| crystal | symmetry | method | colour parameter L* | CIE 1976 a* coordinate | b* value | metric chroma C*ab |
|---|---|---|---|---|---|---|
| Ca4Pd2Au3 | P-3m1 | DFT (r2SCAN) | 83 | 0.00 | 14 | 14 |
| Y₄Rh₇P₆ | Im3̄m | DFT (r2SCAN) | 78 | -7 | 8 | 11 |
| SnTe₂ (tin ditelluride) | R3̄m | r²SCAN+rVV10 | 72 | -2 | 14 | 14 |
| Sr₂ZnIn | P4/mmm | DFT (r2SCAN) | 81 | 2 | -3 | 4 |
| LaPdAg₂ | Cmcm | DFT (r2SCAN) | 76 | 4 | 6 | 7 |
| La₂MgAg₄Sn₃ | P4̄m2 | DFT (r2SCAN) | 76 | -1 | 3 | 3 |
| Pd₃Cu₂Si | Cmmm | DFT (r2SCAN) | 81 | 0.00 | 7 | 7 |
| Sc₄BiAsTe₂ | P2/m | DFT (r2SCAN) | 65 | 2 | -2 | 3 |
| MgNiSn | Pnma | DFT (r2SCAN) | 71 | 7 | 1 | 7 |
| GaAlSn | P21/m | DFT (r2SCAN) | 95 | 0.00 | 0.00 | 0.00 |
| InGa₆Sn | Amm2 | DFT (r2SCAN) | 94 | 0.00 | -2 | 2 |
| BaZnGe | P63/mmc | DFT (r2SCAN) | 68 | 11 | 2 | 11 |
| Ca₂NiSi | R3m | r²SCAN+rVV10 | 76 | 7 | 1 | 7 |
| BaFe₂As₂ (barium iron arsenide) | I4/mmm | DFT (r2SCAN) | 72 | -1 | 4 | 4 |
| PdGaSn₃ | C2/m | DFT (r2SCAN) | 89 | 0.00 | 1 | 1 |
| Sc₃PdAu₂ | P4/mmm | DFT (r2SCAN) | 66 | 17 | 17 | 24 |
| ThAu₂Hg | Fm3̄m | DFT (r2SCAN) | 74 | 16 | 13 | 20 |
| TiV2Mn3 | P4/mmm | DFT (r2SCAN) | 74 | 2 | -1 | 2 |
| NbMnCoIr | Pmmm | DFT (r2SCAN) | 78 | 1 | -4 | 4 |
| VCrIrAl | F4̄3m | DFT (r2SCAN) | 79 | -4 | 2 | 5 |
| Nb3GaSi | Cmmm | DFT (r2SCAN) | 76 | 2 | 1 | 2 |
| Sc₂BiTe | R3m | r²SCAN+rVV10 | 69 | 1 | 3 | 3 |
| Hf₂Ni₅Cu₂ | C2/m | DFT (r2SCAN) | 81 | 1 | 6 | 6 |
| Ca₂PdCu₃Sb₄ | P4̄m2 | DFT (r2SCAN) | 70 | -3 | -7 | 7 |
| Tb3Ag3Ga8 | Immm | DFT (r2SCAN) | 82 | 1 | 0.00 | 1 |
| Y₈P₃Se₄S | R3̄m | DFT (r2SCAN) | 45 | 29 | -10 | 31 |
| Ca6Zn2N | Fm-3m | DFT (r2SCAN) | 73 | 3 | 6 | 6 |
| Sc4Ru7Si6 | Im-3m | DFT (r2SCAN) | 77 | 0.00 | -2 | 2 |
| Cu₂Sb (dicopper antimonide) | P4/nmm | DFT (r2SCAN) | 76 | -6 | -7 | 9 |
| LaMg3Rh | P21/m | DFT (r2SCAN) | 82 | 0.00 | 4 | 4 |
| SrCa₂YSe₄ | P2/m | r²SCAN+rVV10 | 37 | -1 | -13 | 13 |
| YIrSi | Pnma | DFT (r2SCAN) | 71 | -2 | 0.00 | 2 |